Task: estimate the r2SCAN+U result for a neutral oxygen vacancy defect (VO) in orthorhombic Nb$_{2}$NiO$_{6}$ (space group Pbcn) (Wyckoff position 8d at (0.08, 0.12, 0.91), in the O-rich limit).
Answer: total magnetic moment change ΔM -2 Bohr magnetons

Q: What does r2SCAN+U give for a neutral antimony vacancy defect (VSb) in double perovskite Ca$_{2}$CrO$_{6}$Sb (Sb-rich)?
A: The total magnetic moment change ΔM is -5 Bohr magnetons.